DFT results

When lead niobium tin oxide (Pb2NbSnO6) (I4/m, no. 87) is calculated with MACE-MPA-0 (machine-learned potential), the unit-cell volume is 280.1 Å³, the number of atoms in the cell is 20 and the volume per atom is 14.00 Å³.

We ran r2SCAN+rVV10 on lithium magnesium sulfide (Li2MgS2) (P-3m1, no. 164) and found that its unit-cell volume is 79.60 Å³, its number of formula units Z is 1 and its volume per atom is 15.92 Å³.

When Sc4TeSe2 (Cmcm, no. 63) is calculated with r2SCAN+rVV10, the unit-cell volume (28 atoms) is 615.4 Å³ and the volume per atom is 21.98 Å³.

When Li2CuSiS4 (Pmn21, no. 31) is calculated with r²SCAN, the unit-cell volume is 304.8 Å³ and the number of formula units Z is 2.

When strontium ruthenium tantalum oxide (Sr2RuTaO6) (P4/mmm, no. 123) is calculated with r²SCAN, the unit-cell volume is 127.3 Å³, the number of formula units Z is 1 and the volume per atom is 12.73 Å³.

When ordered K0.5Li0.5O (C2/m, no. 12) is calculated with r²SCAN, the unit-cell volume (16 atoms) is 204.0 Å³.

We ran r2SCAN+rVV10 on W7Co4B7Te2 (Cm, no. 8) and found that its unit-cell volume is 495.6 Å³, its number of atoms in the cell is 40 and its volume per atom is 12.39 Å³.

We ran r2SCAN+rVV10 on NaInTe2 (I-42d) and found that its unit-cell volume is 594.6 Å³ and its number of formula units Z is 4.